First-principles data

formula	space group	functional	remark	result
cubic CaHf7As8	Fm-3m, #225	r2SCAN	-	M_tot per f.u. 0.00 μ_B
monoclinic CoInPd4	Pm, #6	PBEsol	another spin order may be lower	magnetic moment 2.31 μB/formula unit
trigonal GaAlP2	P3m1, #156	r2SCAN	-	magnetic moment 0.00 μB per formula unit
K2Sb4S7	R-3m	r2SCAN	the magnetic order is undecided	M_tot per f.u. 0.54 μ_B